Crystal & Space group & Case & Method & Remark & Result & experiment \\
\hline
Mn₂TcO₄ & Imma & - & r2SCAN+U & - & net magnetic moment 1.0 μB/atom & - \\
Fe₂SbSe & P6̄m2 & - & DFT-PBEsol & - & density of states within about 0.4 eV of the Fermi level 0.997 states/eV per atom; spin polarisation near the Fermi level -32.03 %; largest spin moment on one atom 1.250 μB & - \\
B2AsSb & P-4m2 & at 12 GPa & DFT-PBEsol & - & lowest optical phonon at the zone centre (negative if imaginary) 150.0 cm⁻¹; mean lattice thermal conductivity at 300 K 342.4 W/(m K); lattice thermal conductivity across the c axis at 300 K 388.9 W/(m K); lattice thermal conductivity along the c axis at 300 K 249.5 W/(m K); mean lattice thermal conductivity at 300 K with a single isotope of each element 416.4 W/(m K) & - \\
ZrGeSi & Cmcm & - & DFT-r2SCAN & - & density 6.06 g/cm³; energy above competing phases 9 meV/atom; cohesive energy 5.39 eV/atom; states at Fermi level 0.20 per eV per atom & - \\
cubic aluminium arsenide & - & (110) biaxial strain, ε_∥ = +1.5%, ε_⊥ = 0 & CHGNet 0.3.0 (machine-learned potential) & - & lowest optical phonon at the zone centre (negative if imaginary) 213.9 cm⁻¹ & - \\
KLaO₂ & P6₃/mmc & - & r2SCAN+rVV10 & - & net magnetic moment 0.0 μB/atom & - \\
Ta₂Si (ditantalum silicide) & I4/mcm & (100) facet, film thickness 9.2 Å & PW91 & - & density of states within about 0.2 eV of the Fermi level 0.857 states/eV per atom & - \\
Cs₄LuSc₃O₈ & P1 & temperature: 300, mass of: Lu, mass: 45.0 & Boltzmann equation in r2SCAN, with Lu's mass set to 45 & - & share of the lattice thermal conductivity that is tunnelling between modes at 300 K by the Boltzmann equation in r2SCAN, with one element's mass changed 47 %; share of the heat-carrying phonons' scattering that is by four-phonon collisions at 300 K by the Boltzmann equation in r2SCAN, with one element's mass changed 24 %; free path beyond which half of the heat is carried at 300 K by the Boltzmann equation in r2SCAN, with one element's mass changed 1.1 nm & - \\
Cd2STe & P-4m2 & - & DFT-PBEsol & doubtful & mean linear thermal expansion coefficient at 300 K 4.304 10⁻⁶/K & - \\
zinc-blende InP & F-43m & - & B3LYP & - & theoretical smallest direct gap 1.751 eV & band gap = 1.34 eV (zincblende, 300 K, direct) \\
Li₃V₂O₅ & P1̄ & - & r2SCAN+U & - & formation energy -2.5 eV/atom & - \\
bcc elemental rubidium & - & under biaxial strain of -1.6% in the (001) plane & DFT-PBEsol & - & density of states within about 0.2 eV of the Fermi level 0.892 states/eV per atom; mean Fermi velocity 7.321 10⁵ m/s; Drude plasma energy (mean over directions) 3.780 eV; Drude plasma energy (in the basal plane) 3.784 eV; Drude plasma energy (along c) 3.770 eV; resistivity times mean free path, ρλ (mean over directions) 25.15 10⁻¹⁶ Ω m² & unstrained Rb (Im-3m): plasma energy = 3.65 eV (from optical plasma edge, core polarisation neglected) \\
HgAl2Se4 & I-4 & on the lattice of HgAl2S4 & PET-MAD-S 1.6 (machine-learned potential) & - & elastic constant C44 33.86 GPa; Poisson's ratio (Hill average) 0.351; longitudinal speed of sound in a polycrystal 4.166 km/s; transverse speed of sound in a polycrystal 1.998 km/s; elastic Debye temperature 235.9 K & - \\
HgCd₂S₃ & P3m1 & with the lattice vectors of HgZn₂S₃ & WC & - & hole mass (harmonic mean over directions) 0.192 m_e & - \\
Tc₃Al₃Ge₂Si & C2 & - & DFT-r2SCAN & - & density 7.30 g/cm³; cohesive energy 5.17 eV/atom & - \\
Sc₂InYN₄ & Cmmm & - & DFT-r2SCAN & - & theoretical smallest direct gap 1.159 eV & - \\
Ti₂Be₃Zn & R3̄m & - & DFT-PBEsol & - & largest atomic moment 0.76 μB; magnetisation 0.36 T; size of the spin polarisation at Fermi level 2 %; lead of parallel spins over the best other order 24 meV per magnetic atom & - \\
KNaTe & P4/nmm & - & DFT (LDA) & - & mean electron effective mass 0.21 m_e & - \\
Be₄(BO₄)(PO₄) & R3 & - & r2SCAN0 & - & formation energy -2.8 eV/atom & - \\
Mn₂CoSb & F4̄3m & - & DFT-PBE & - & density 9.00 g/cm³; energy above competing phases 156 meV/atom; cohesive energy 3.80 eV/atom; states at Fermi level 0.74 per eV per atom & - \\
SrSn₃Te₄ & Pm3̄m & - & DFT-PBEsol & - & shear modulus (Hill average) 23.66 GPa; Young's modulus (Hill average) 60.34 GPa; highest zone-centre vibration of the computed cell 160.0 cm⁻¹; Poisson's ratio (Hill average) 0.275; longitudinal speed of sound in a polycrystal 3.539 km/s; transverse speed of sound in a polycrystal 1.971 km/s & - \\
wurtzite lithium fluoride & - & under biaxial strain of +2% in the (0001) plane & DFT-PBEsol & - & static dielectric constant 5 & unstrained LiF (cubic): static permittivity = 8.9 (at 16.5 GHz) \\
Fe6Rh2N & Cmmm & - & DFT-r2SCAN & - & net magnetic moment 2.1 μB/atom & - \\
LaScGe & I4/mmm & - & DFT-r2SCAN & - & volume 26 Å³/atom & - \\